Simulation summary

DFT (r2SCAN) gives MgRuGa in Amm2, No. 38 an energy above the convex hull of 34 meV per atom, a cohesive energy E_c of 3.88 eV atom⁻¹, a DOS at the Fermi level of 0.32 per eV per atom, a bare linear specific-heat coefficient γ_b of 2.28 mJ/(mol K²) and a ρ of 7.31 g/cm^3.
DFT (r2SCAN) predicts that Ag6MnF12 in R-3, No. 148 has an energy above the convex hull of 7 meV per atom, a cohesive energy E_c of 3.28 eV atom⁻¹, a DOS at the Fermi level of 0.40 per eV per atom, a bare linear specific-heat coefficient γ_b of 18.1 mJ/(mol K²) and a ρ of 5.59 g/cm^3.
DFT (r2SCAN) gives Sr2PdPt4In3 in P-4m2, No. 115 an energy above the convex hull of 84 meV per atom, a cohesive energy E_c of 4.49 eV atom⁻¹, a DOS at the Fermi level of 0.51 per eV per atom, a bare linear specific-heat coefficient γ_b of 12.1 mJ/(mol K²), a ρ of 10.65 g/cm^3 and a spin-orbit-corrected formation energy per atom of -0.694 eV atom⁻¹.
DFT (r2SCAN) predicts that Sr2Pd5Au12 in R-3m has an energy above the convex hull of 10 meV per atom, a cohesive energy E_c of 3.80 eV atom⁻¹, a DOS at the Fermi level of 0.31 per eV per atom, a bare linear specific-heat coefficient γ_b of 13.7 mJ/(mol K²), a ρ of 14.08 g/cm^3 and a spin-orbit-corrected formation energy per atom of -0.372 eV atom⁻¹.
DFT (r2SCAN) predicts that Cs3Pb4F12 in Im-3m, No. 229 has an energy above the convex hull of 46 meV per atom, a cohesive energy E_c of 3.87 eV atom⁻¹, a DOS at the Fermi level of 0.15 per eV per atom, a bare linear specific-heat coefficient γ_b of 6.8 mJ/(mol K²), a ρ of 5.65 g/cm^3 and a spin-orbit-corrected formation energy per atom of -2.539 eV atom⁻¹.
DFT (r2SCAN) gives Pt2Cm5O12 in C2/m an energy above the convex hull of 0.0 meV per atom, a cohesive energy E_c of 5.99 eV atom⁻¹, a DOS at the Fermi level of 0.46 per eV per atom, a bare linear specific-heat coefficient γ_b of 1.31 ×10⁻⁴ k_B/K per atom, a ρ of 11.21 g/cm^3 and a total magnetization of 0.00 μB per formula unit.
r2SCAN+rVV10 predicts that Ba3AsI2 in C2/m, No. 12 has an energy above the convex hull of 0.0 meV per atom, a cohesive energy E_c of 3.83 eV atom⁻¹, a DOS at the Fermi level of 0.40 per eV per atom, a bare linear specific-heat coefficient γ_b of 5.58 mJ/(mol K²), a ρ of 5.01 g/cm^3 and a spin-orbit-corrected formation energy per atom of -1.710 eV atom⁻¹.
r2SCAN+rVV10 gives Ba6Ge2NF in Fm-3m, No. 225 an energy above the convex hull of 48 meV per atom, a cohesive energy E_c of 3.90 eV atom⁻¹, a DOS at the Fermi level of 0.02 per eV per atom, a bare linear specific-heat coefficient γ_b of 0.5 mJ/(mol K²) and a ρ of 5.29 g/cm^3.
DFT (r2SCAN) predicts that WCrMn in Imma has an energy above the convex hull of 201 meV per atom, a cohesive energy E_c of 4.69 eV atom⁻¹, a DOS at the Fermi level of 0.98 per eV per atom, a bare linear specific-heat coefficient γ_b of 6.93 mJ/(mol K²), a ρ of 12.51 g/cm^3 and a spin-orbit-corrected formation energy per atom of 0.204 eV atom⁻¹.
DFT (r2SCAN) gives Ca3CuZn2 in Pnma, No. 62 an energy above the convex hull of 7 meV per atom, a cohesive energy E_c of 2.38 eV atom⁻¹, a DOS at the Fermi level of 0.65 per eV per atom, a bare linear specific-heat coefficient γ_b of 9.24 mJ/(mol K²) and a ρ of 3.38 g/cm^3.
r2SCAN+rVV10 gives Cs2AgCaCl6 in P4/mmm an energy above the convex hull of 34 meV per atom, a cohesive energy E_c of 3.50 eV atom⁻¹, a DOS at the Fermi level of 0.29 per eV per atom, a bare linear specific-heat coefficient γ_b of 6.7 mJ/(mol K²) and a ρ of 3.60 g/cm^3.
r2SCAN+U gives CoPdO4 in Imm2, No. 44 an energy above the convex hull of 109 meV per atom, a DOS at the Fermi level of 0.26 per eV per atom, a bare linear specific-heat coefficient γ_b of 3.72 mJ/(mol K²) and a ρ of 6.38 g/cm^3.
DFT (r2SCAN) predicts that Co3Te4 in Fd-3m, No. 227 has an energy above the convex hull of 58 meV per atom, a cohesive energy E_c of 3.41 eV atom⁻¹, a DOS at the Fermi level of 0.25 per eV per atom, a bare linear specific-heat coefficient γ_b of 4.20 mJ/(mol K²), a ρ of 7.45 g/cm^3 and a spin-orbit-corrected formation energy per atom of -0.079 eV atom⁻¹.
DFT (r2SCAN) gives TiVCo2 in P4/mmm an energy above the convex hull of 10 meV per atom, a cohesive energy E_c of 4.97 eV atom⁻¹, a DOS at the Fermi level of 0.54 per eV per atom, a bare linear specific-heat coefficient γ_b of 5.08 mJ/(mol K²) and a ρ of 7.09 g/cm^3.
DFT (r2SCAN) gives Ba2AgZn2 in C2/m, No. 12 an energy above the convex hull of 35 meV per atom, a cohesive energy E_c of 2.19 eV atom⁻¹, a DOS at the Fermi level of 0.80 per eV per atom, a bare linear specific-heat coefficient γ_b of 9.40 mJ/(mol K²) and a ρ of 5.39 g/cm^3.
DFT (r2SCAN) predicts that Mg14GaAl in P-6m2, No. 187 has an energy above the convex hull of 29 meV per atom, a cohesive energy E_c of 1.90 eV atom⁻¹, a DOS at the Fermi level of 0.37 per eV per atom, a bare linear specific-heat coefficient γ_b of 13.8 mJ/(mol K²) and a ρ of 2.11 g/cm^3.
DFT (r2SCAN) gives Sc4Rh2CuGa in R-3m, No. 166 an energy above the convex hull of 46 meV per atom, a cohesive energy E_c of 4.96 eV atom⁻¹, a DOS at the Fermi level of 0.51 per eV per atom, a bare linear specific-heat coefficient γ_b of 9.52 mJ/(mol K²) and a ρ of 6.25 g/cm^3.
DFT (r2SCAN) gives Pd2RhS2 in Ibam, No. 72 an energy above the convex hull of 120 meV per atom, a cohesive energy E_c of 4.22 eV atom⁻¹, a DOS at the Fermi level of 0.43 per eV per atom, a bare linear specific-heat coefficient γ_b of 5.05 mJ/(mol K²) and a ρ of 8.14 g/cm^3.
DFT (r2SCAN) gives LiHfAu in P4/nmm an energy above the convex hull of 0.0 meV per atom, a cohesive energy E_c of 4.25 eV atom⁻¹, a DOS at the Fermi level of 0.57 per eV per atom, a bare linear specific-heat coefficient γ_b of 4.05 mJ/(mol K²), a ρ of 11.95 g/cm^3 and a spin-orbit-corrected formation energy per atom of -0.480 eV atom⁻¹.
DFT (r2SCAN) gives Ba2Pd8As in Amm2, No. 38 an energy above the convex hull of 0.0 meV per atom, a cohesive energy E_c of 4.17 eV atom⁻¹, a DOS at the Fermi level of 0.46 per eV per atom, a bare linear specific-heat coefficient γ_b of 11.9 mJ/(mol K²) and a ρ of 9.10 g/cm^3.
DFT (r2SCAN) gives YScRh in P-62m, No. 189 an energy above the convex hull of 43 meV per atom, a cohesive energy E_c of 5.21 eV atom⁻¹, a DOS at the Fermi level of 1.28 per eV per atom, a bare linear specific-heat coefficient γ_b of 9.06 mJ/(mol K²) and a ρ of 5.97 g/cm^3.
r2SCAN+rVV10 gives Y5ZnTe4 in I4/m, No. 87 an energy above the convex hull of 17 meV per atom, a cohesive energy E_c of 4.70 eV atom⁻¹, a DOS at the Fermi level of 0.32 per eV per atom, a bare linear specific-heat coefficient γ_b of 7.6 mJ/(mol K²), a ρ of 5.97 g/cm^3 and a spin-orbit-corrected formation energy per atom of -1.347 eV atom⁻¹.
DFT (r2SCAN) predicts that Fr2K(CO3)2 in C2/m, No. 12 has an energy above the convex hull of 11 meV per atom, a DOS at the Fermi level of 0.84 per eV per atom, a bare linear specific-heat coefficient γ_b of 21.8 mJ/(mol K²), a ρ of 4.85 g/cm^3 and a spin-orbit-corrected formation energy per atom of -1.705 eV atom⁻¹.
DFT (r2SCAN) predicts that MnPt6Zn5 in Cmmm has an energy above the convex hull of 7 meV per atom, a cohesive energy E_c of 4.37 eV atom⁻¹, a DOS at the Fermi level of 0.24 per eV per atom, a bare linear specific-heat coefficient γ_b of 6.7 mJ/(mol K²), a ρ of 15.05 g/cm^3 and a spin-orbit-corrected formation energy per atom of -0.616 eV atom⁻¹.
DFT (r2SCAN) predicts that Ca2Pt3Sn5 in Pnma, No. 62 has an energy above the convex hull of 0.0 meV per atom, a cohesive energy E_c of 4.52 eV atom⁻¹, a DOS at the Fermi level of 0.26 per eV per atom, a bare linear specific-heat coefficient γ_b of 6.2 mJ/(mol K²), a ρ of 9.49 g/cm^3 and a spin-orbit-corrected formation energy per atom of -0.754 eV atom⁻¹.
DFT (r2SCAN) gives Y2AgAl8 in P4/mmm an energy above the convex hull of 72 meV per atom, a cohesive energy E_c of 3.91 eV atom⁻¹, a DOS at the Fermi level of 0.34 per eV per atom, a bare linear specific-heat coefficient γ_b of 8.8 mJ/(mol K²) and a ρ of 3.98 g/cm^3.
DFT (r2SCAN) predicts that Sr3Zn2Sn3 in Cmcm, No. 63 has an energy above the convex hull of 49 meV per atom, a cohesive energy E_c of 2.88 eV atom⁻¹, a DOS at the Fermi level of 0.08 per eV per atom, a bare linear specific-heat coefficient γ_b of 1.52 mJ/(mol K²), a ρ of 5.48 g/cm^3 and a spin-orbit-corrected formation energy per atom of -0.616 eV atom⁻¹.
DFT (r2SCAN) gives Sc4MnGa3 in R-3m, No. 166 an energy above the convex hull of 78 meV per atom, a cohesive energy E_c of 3.99 eV atom⁻¹, a DOS at the Fermi level of 0.70 per eV per atom, a bare linear specific-heat coefficient γ_b of 13.12 mJ/(mol K²) and a ρ of 4.88 g/cm^3.
DFT (r2SCAN) gives La3In4Al2 in C2/m, No. 12 an energy above the convex hull of 28 meV per atom, a cohesive energy E_c of 3.77 eV atom⁻¹, a DOS at the Fermi level of 0.47 per eV per atom, a bare linear specific-heat coefficient γ_b of 9.90 mJ/(mol K²) and a ρ of 6.35 g/cm^3.
DFT (r2SCAN) gives Nb6NiGa in Pm-3, No. 200 an energy above the convex hull of 63 meV per atom, a cohesive energy E_c of 5.90 eV atom⁻¹, a DOS at the Fermi level of 0.95 per eV per atom, a bare linear specific-heat coefficient γ_b of 17.84 mJ/(mol K²) and a ρ of 8.50 g/cm^3.
DFT (r2SCAN) predicts that Zr2TiRh4As4 in Pm, No. 6 has an energy above the convex hull of 95 meV per atom, a cohesive energy E_c of 5.40 eV atom⁻¹, a DOS at the Fermi level of 0.73 per eV per atom, a bare linear specific-heat coefficient γ_b of 18.9 mJ/(mol K²) and a ρ of 8.38 g/cm^3.
r2SCAN+rVV10 predicts that CaMgBi2 in I4/mmm, No. 139 has an energy above the convex hull of 37 meV per atom, a cohesive energy E_c of 2.92 eV atom⁻¹, a DOS at the Fermi level of 0.23 per eV per atom, a bare linear specific-heat coefficient γ_b of 2.20 mJ/(mol K²), a ρ of 6.81 g/cm^3 and a spin-orbit-corrected formation energy per atom of -0.622 eV atom⁻¹.